DFT results

Task: estimate the r2SCAN+rVV10 result for RbPd4B2 in Cmmm, orthorhombic.
Answer: unit cell volume (Z = 2) 253.8 Å³

Task: estimate the GFN1-xTB (tight binding) result for InGaN2 in P3m1.
Answer: cell volume 119.6 Å³ and number of formula units Z 2

Task: estimate the r2SCAN result for Li2MgTiO4 in Pc.
Answer: volume of the conventional unit cell 178.4 Å³ and number of atoms in the cell 16

Task: estimate the PBE result for PrCuOSe in P4/nmm.
Answer: cell volume (Z = 2) 145.3 Å³